full matrix elements in PBEsol, on HSE06's bands gives orthorhombic GaSbSe (space group Pnma) (carriers: holes) (remark: not converged) a hole mobility calculated with full matrix elements of 280 cm²/Vs.